Simulation summary

compound  space group  theory  remark  result
LaCuGa2 intermetallic  #63  r2SCAN+rVV10  -  unit cell volume (Z = 4) 321.1 Å³
SrMgIn4Pd2 intermetallic  #71  DFT (PBEsol)  -  cell volume 360.7 Å³; number of formula units Z 2
RbNbF6  Fm-3m  r2SCAN meta-GGA  -  unit cell volume (32 atoms) 841.9 Å³
Cu2Ga2STe3  #1  HSE06 hybrid DFT  -  cell volume (8 atoms) 201.8 Å³
Cs3PdF5  P4/mbm  MACE-MPA-0 (machine-learned potential)  -  unit cell volume (Z = 2) 444.6 Å³
YScNb2O8  P2  DFT (PBEsol)  -  cell volume V 136.6 Å³; number of atoms in the cell 12
Nb  Im-3m  r2SCAN meta-GGA  -  volume of the conventional unit cell 36.05 Å³; number of atoms in the cell 2
ZrWS2 (zirconium tungsten sulfide)  #25  GFN1-xTB (tight binding)  doubtful: it relaxed to a cell whose proportions differ from the given one's by over 8%  unit cell volume (4 atoms) 73.04 Å³
PbSnO2 (lead tin oxide)  #74  DFT (PBE)  -  cell volume (Z = 4) 332.6 Å³; volume per atom 20.79 Å³
LaScCu4 intermetallic  #191  r2SCAN meta-GGA  -  volume of the conventional unit cell 108.0 Å³; number of formula units Z 1; volume per atom 17.99 Å³
InAl7As5Sb3  #160  r2SCAN meta-GGA  -  unit cell volume (hexagonal axes) 1245 Å³; number of formula units Z 3
Mg2CdI6 (magnesium cadmium iodide)  #12  rev-vdW-DF2  -  conventional cell volume 629.6 Å³; number of formula units Z 2
Mn3Sn2 intermetallic  #62  DFT (PBEsol)  -  unit cell volume 316.0 Å³; number of atoms in the cell 20; volume per atom 15.80 Å³
Th2SbN2  #139  r2SCAN meta-GGA  -  cell volume V 228.1 Å³; number of atoms in the cell 10
1T-PtS2  #164  DFT-LDA  doubtful: it relaxed to a cell whose proportions differ from the given one's by over 8%  conventional cell volume 50.18 Å³; number of atoms in the cell 3
SrSnSSe  #25  HSE06 hybrid DFT  -  conventional cell volume 114.0 Å³; number of formula units Z 1; volume per atom 28.49 Å³
SrCuGa2Sn intermetallic  #44  DFT (PBEsol)  -  volume of the conventional unit cell (Z = 2) 210.3 Å³
YGa intermetallic  #63  HSE06 hybrid DFT  -  cell volume V (Z = 4) 192.8 Å³
Sr3Ni3Ga4 intermetallic  #160  DFT (PBEsol)  -  cell volume V (hexagonal axes, Z = 3) 624.9 Å³
Bi2Br4ICl  Cm  vdW-DF3-opt1  -  cell volume 566.5 Å³; number of formula units Z 2
BaCaScTiO6  #216  SevenNet-l3i5 (machine-learned potential)  -  cell volume (Z = 4) 534.1 Å³; volume per atom 13.35 Å³
InGa2Al3Sb6 (indium gallium aluminum antimonide)  #6  DFT (PBEsol)  -  cell volume V (12 atoms) 357.7 Å³
Ba2LaTaO6 (barium lanthanum tantalum oxide)  #12  SevenNet-l3i5 (machine-learned potential)  -  unit cell volume (Z = 2) 331.7 Å³
Y3Te2Se  #139  DFT (PBEsol)  -  unit cell volume 318.5 Å³; number of atoms in the cell 12
beta-cristobalite SiO2  #122  BKS (force field)  -  unit cell volume 203.0 Å³; number of atoms in the cell 12
Zr3Ti3MnCo2Pd3  Cmm2  BEEF-vdW  -  conventional cell volume (Z = 2) 383.2 Å³; volume per atom 15.97 Å³
Mg3CaO4  Pmmm  r2SCAN-L  -  volume of the conventional unit cell 83.69 Å³; number of atoms in the cell 8
Pt7In3  C2/m  r2SCAN meta-GGA  -  unit cell volume 330.0 Å³; number of atoms in the cell 20; volume per atom 16.50 Å³
TaO2Br  #63  r2SCAN meta-GGA  -  volume of the unit cell (16 atoms) 284.3 Å³
CrMnPt6  P4/mmm  PET-OMat-S (machine-learned potential)  -  cell volume V 120.1 Å³; number of formula units Z 1
Pb4La2O7 (lead lanthanum oxide)  #2  HSE06 hybrid DFT  -  unit cell volume 547.8 Å³; number of formula units Z 2
Sc2Li intermetallic  #11  DFT (PBEsol)  -  unit cell volume 130.3 Å³; number of atoms in the cell 6